compound & symmetry & functional & result \\
\hline
MoHf₃ & Immm, no. 71 & r2SCAN & C44 55.8 GPa; C55 70.7 GPa; C66 57.6 GPa \\
Cu₂YSi & Cmcm, no. 63 & r2SCAN & C44 15.1 GPa; C55 85.3 GPa; C66 44.4 GPa \\
InRh₄Ti₃ & R3̄m, no. 166 & r2SCAN & C11 282 GPa; C12 159 GPa; C13 132 GPa; C33 215 GPa; C44 29.0 GPa; C14 -24.9 GPa \\
CsBiCl14 & P1 & r2SCAN+rVV10 & C45 -0.1 GPa; C46 -0.3 GPa; C56 0.0 GPa \\
WMnO₃ & R3̄, no. 148 & r2SCAN+U & C11 257 GPa; C12 151 GPa; C13 115 GPa; C33 209 GPa; C44 43.9 GPa; C14 5.9 GPa \\
Ni₅Co₄ & I4/mmm, no. 139 & r2SCAN & C11 379 GPa; C12 85.6 GPa; C13 198 GPa; C33 260 GPa; C44 156 GPa; C66 56.3 GPa \\
O1-NiO₂ & - & r2SCAN+U+rVV10 & C11 402 GPa; C12 93.1 GPa; C13 23.3 GPa; C33 45.2 GPa; C44 13.2 GPa; C14 -8.4 GPa \\
SnP₄ & P2₁/c, no. 14 & r2SCAN & C44 28.5 GPa; C55 19.5 GPa; C66 27.5 GPa; C15 2.8 GPa; C25 -0.5 GPa; C35 -2.7 GPa \\
Pt₂IrV₃ & P4/mmm, no. 123 & r2SCAN & C11 477 GPa; C12 45.3 GPa; C13 165 GPa; C33 426 GPa; C44 158 GPa; C66 71.4 GPa \\
MnNb₃Ta₄ & P4/mmm, no. 123 & r2SCAN & C11 291 GPa; C12 166 GPa; C13 152 GPa; C33 273 GPa; C44 57.5 GPa; C66 47.6 GPa \\
K₄Si₂₃ clathrate & - & r2SCAN & C11 152 GPa; C12 44.8 GPa; C44 64.9 GPa \\
MnSc2VO6 & P1 & r2SCAN+U & C45 -1.0 GPa; C46 4.0 GPa; C56 11.5 GPa \\
Pt₂Pd₃Ba₈ & C2/m, no. 12 & r2SCAN & C11 35.3 GPa; C12 13.9 GPa; C13 12.9 GPa; C22 34.7 GPa; C23 13.2 GPa; C33 24.9 GPa \\
NaBa4CuO4(CO3)2 & I-42m & r2SCAN & C11 146 GPa; C12 49.4 GPa; C13 40.0 GPa; C33 139 GPa; C44 20.0 GPa; C66 52.1 GPa \\
RhRuScSi & F4̄3m, no. 216 & r2SCAN & C11 393 GPa; C12 123 GPa; C44 94.3 GPa \\
SiP₂O₇ & P2₁/c, no. 14 & r2SCAN & C11 404 GPa; C12 100 GPa; C13 135 GPa; C22 332 GPa; C23 107 GPa; C33 299 GPa \\